Calculated properties

At the MACE-MPA-0+D3(BJ) (machine-learned potential) level, SnZnO<sub>2</sub> (P4mm, tetragonal) shows a volume of the unit cell of 66.02 Å³, a number of formula units Z of 1 and a volume per atom of 16.50 Å³. At the r²SCAN+D4 level, BiSb<sub>3</sub>F<sub>20</sub> (C2, monoclinic) shows a volume of the unit cell (48 atoms) of 660.5 Å³.